First-principles data

When NaScSTe in R3m is calculated with BLYP, the unit cell volume (hexagonal axes) is 309.8 Å³, the number of formula units Z is 3 and the volume per atom is 25.81 Å³.
We ran r2SCAN on CuAl₃As₂Te₂ in P4̄m2, #115 and found that its cell volume (Z = 1) is 200.2 Å³.
We ran r²SCAN+rVV10 on TlTaS3 in Pnma and found that its unit cell volume is 513.8 Å³ and its number of formula units Z is 4.
When chalcopyrite LiGaSe₂ is calculated with PBEsol, the unit cell volume is 368.7 Å³ and the number of atoms in the cell is 16.
When LiBaYICl₅ in P1, #1 is calculated with PBEsol, the unit cell volume (9 atoms) is 268.2 Å³.
We ran PBEsol on Al₃As₃N₈ in Pm, #6 and found that its cell volume V (14 atoms) is 165.7 Å³.
We ran r²SCAN+SOC on ZrNb2C2 in Immm and found that its cell volume is 141.6 Å³ and its number of formula units Z is 2.
We ran SevenNet-l3i5 (machine-learned potential) on ThAl₂ in P6/mmm, #191 and found that its unit-cell volume (Z = 1) is 70.30 Å³ and its volume per atom is 23.43 Å³.
We ran PBEsol on CaLaCd₂Si₂ in Imm2, #44 and found that its unit cell volume (24 atoms) is 557.7 Å³ and its volume per atom is 23.24 Å³.
We ran rev-vdW-DF2 on WP in P6₃mc, #186 and found that its cell volume (4 atoms) is 65.30 Å³.
When YZrN₂ in P4/mmm, #123 is calculated with PBEsol, the unit cell volume is 51.52 Å³ and the number of atoms in the cell is 4.
When Ag₃SiF₇ in Cm, #8 is calculated with HSE06, the cell volume V (22 atoms) is 320.5 Å³.
We ran r2SCAN on W2MoAl in Ama2 and found that its unit-cell volume (16 atoms) is 244.5 Å³ and its volume per atom is 15.28 Å³.
We ran PET-MAD-S 1.6 (machine-learned potential) on Cu3Au-type NbIr₃ and found that its unit cell volume (4 atoms) is 59.34 Å³.
When La₂Ni₃Bi₄ in P4mm, #99 is calculated with r²SCAN+rVV10, the cell volume V (9 atoms) is 211.7 Å³ and the volume per atom is 23.52 Å³.
When Ag₂ZnSnS₄ in I4̄2m, #121 is calculated with PET-MAD-S 1.6 (machine-learned potential), the conventional cell volume is 367.0 Å³ and the number of atoms in the cell is 16.
We ran MS-PBEl on SrHg₂Ga₂ in I4/mmm, #139 and found that its unit cell volume is 241.9 Å³ and its number of atoms in the cell is 10.
When PbZnSeTe in P3m1 is calculated with MACE-MPA-0 (machine-learned potential), the volume of the unit cell (Z = 1) is 135.9 Å³.
When Hf₂CoN in Cmcm, #63 is calculated with TM, the cell volume V (Z = 4) is 217.5 Å³ and the volume per atom is 13.60 Å³.
When Cs2CaYbAs2 in P-4m2 is calculated with r²SCAN+rVV10, the unit-cell volume (6 atoms) is 215.2 Å³.
When W₂IrRh in P4/mmm, #123 is calculated with PET-OMAD-S (machine-learned potential), the volume of the conventional unit cell is 58.43 Å³ and the number of formula units Z is 1.
When Ca₂Ga₃Al₅ in Ibam, #72 is calculated with r2SCAN, the conventional cell volume is 810.0 Å³ and the number of formula units Z is 4.
We ran PET-OMat-S (machine-learned potential) on In₂Ga₅P₃Bi₄ in R3m, #160 and found that its unit cell volume (hexagonal axes) is 1241 Å³ and its number of atoms in the cell is 42.
We ran PBEsol+D3 on antifluorite K₂Te and found that its volume of the unit cell (Z = 4) is 518.3 Å³ and its volume per atom is 43.19 Å³.